Task: estimate the DFT-r2SCAN result for La2Pt4Ga3Si (P-4m2).
Answer: spectral reflectance R(λ) at 450 nm 49 %, spectral reflectance R(λ) at 550 nm 47 %, spectral reflectance R(λ) at 633 nm 56 % and spectral reflectance R(λ) at 650 nm 57 %

Task: estimate the r2SCAN+U result for huntite-type GdCr3(BO3)4 (T/K = 300).
Answer: third- to second-order force ratio F_3/F_2 in percent at classical thermal displacements 12, Γ_4ph as a percentage of Γ_total for heat-carrying phonons 13 and tunnelling contribution as a percentage of thermal conductivity 6